First-principles data

[r²SCAN] InGaSn3 [P2_1/m]: In-5s N(EF) per eV per In atom = 0.13, In-5p N(EF) per eV per In atom = 0.31, Ga-4s N(EF) per eV per Ga atom = 0.13, Ga-4p N(EF) per eV per Ga atom = 0.24, Sn-5s N(EF) per eV per Sn atom = 0.076, Sn-5p N(EF) per eV per Sn atom = 0.38